Computed values

DFT (PBEsol) gives the silver osmium oxide AgOsO3 (space group Fd-3m) a unit cell volume (Z = 16) of 1032 Å³ and a volume per atom of 12.90 Å³.
DFT (PBEsol) gives SnSi2O6 (space group C2) a cell volume V of 253.9 Å³, a number of atoms in the cell of 18 and a volume per atom of 14.11 Å³.
DFT (PBEsol) predicts that the yttrium scandium indium nitride Y2Sc2In3N7 (space group Imm2) has a unit cell volume of 355.6 Å³ and a number of formula units Z of 2.
DFT (r2SCAN) predicts that the Ca-In compound CaIn2 (space group P6_3/mmc) has a unit cell volume of 162.2 Å³, a number of formula units Z of 2 and a volume per atom of 27.03 Å³.
SevenNet-l3i5 (machine-learned potential) gives the platinum cobalt silicide PtCo2Si6 (space group Immm) a unit-cell volume of 247.1 Å³ and a number of atoms in the cell of 18.
DFT (r2SCAN) predicts that InBGe (space group P6_3/mmc) has a unit cell volume of 113.9 Å³ and a number of atoms in the cell of 6.
DFT-LDA predicts that the lanthanum ruthenium phosphide La2RuP (space group Amm2) has a unit-cell volume of 178.4 Å³ and a number of atoms in the cell of 8.
AM05 predicts that the Pt-Al compound PtAl (space group R-3m) has a unit cell volume (hexagonal axes, Z = 3) of 87.54 Å³.
DFT (PBEsol) gives Na2HCl (space group P4/mmm) a cell volume V of 77.25 Å³ and a number of atoms in the cell of 4.
DFT (r2SCAN) gives Na2In2GeSe6 (space group Cc) a unit-cell volume (44 atoms) of 1287 Å³.
DFT (PBEsol) predicts that FeCo4 (space group I4/m) has a volume of the unit cell (10 atoms) of 105.5 Å³ and a volume per atom of 10.55 Å³.
hybrid DFT (HSE06) predicts that the copper iron scandium oxide CuFeSc2O5 (space group P-6m2) has a conventional cell volume of 107.8 Å³ and a number of atoms in the cell of 9.